Simulation summary

* Nb2Ni4O9 (Pbcn): r2SCAN+U energy above the convex hull 12 meV atom⁻¹, mass density 5.90 g/cc
* ZnHgSrF6 (P-31c): r2SCAN energy above the convex hull 54 meV atom⁻¹, cohesive energy (E_coh) 3.76 eV atom⁻¹, mass density 5.49 g/cc, formation enthalpy with spin-orbit coupling -2.754 eV atom⁻¹
* MnCs2Cl4F2 (I4/mmm): r2SCAN+U+rVV10 energy above the convex hull 31 meV atom⁻¹, mass density 3.51 g/cc
* Na3SF (Pnma): r2SCAN energy above the convex hull 38 meV atom⁻¹, cohesive energy (E_coh) 3.32 eV atom⁻¹, mass density 2.30 g/cc
* ScMgCsBr6 (P312): r2SCAN+rVV10 energy above the convex hull 48 meV atom⁻¹, cohesive energy (E_coh) 3.63 eV atom⁻¹, mass density 3.44 g/cc
* CuNaF4 (Cmc21): r2SCAN energy above the convex hull 0.0 meV atom⁻¹, cohesive energy (E_coh) 3.57 eV atom⁻¹, mass density 3.66 g/cc
* Mn7Sb10O18Br8 (P-1): r2SCAN+U+rVV10 energy above the convex hull 0.0 meV atom⁻¹, mass density 5.05 g/cc, formation enthalpy with spin-orbit coupling -1.532 eV atom⁻¹
* Fe3CdCs2F12 (C2/m): r2SCAN+U energy above the convex hull 8 meV atom⁻¹, mass density 4.28 g/cc
* RbFeTe2 (C2/c): r2SCAN+rVV10 energy above the convex hull 0.0 meV atom⁻¹, cohesive energy (E_coh) 3.32 eV atom⁻¹, mass density 4.73 g/cc, formation enthalpy with spin-orbit coupling -0.623 eV atom⁻¹
* Be3TbP3 (R-3): r2SCAN (remark: 4f levels left out) energy above the convex hull 0.0 meV atom⁻¹, mass density 4.05 g/cc
* Rb2Pd3US6 (Fmmm): r2SCAN energy above the convex hull 0.0 meV atom⁻¹, cohesive energy (E_coh) 4.22 eV atom⁻¹, mass density 5.01 g/cc, formation enthalpy with spin-orbit coupling -1.144 eV atom⁻¹
* Na2CuAs (Cmcm): r2SCAN energy above the convex hull 0.0 meV atom⁻¹, cohesive energy (E_coh) 2.70 eV atom⁻¹, mass density 3.70 g/cc